Calculated properties

tetragonal Ti$_{2}$CN [#123] by GFN1-xTB (tight binding) → unit cell volume 38.06 Å³, number of formula units Z 1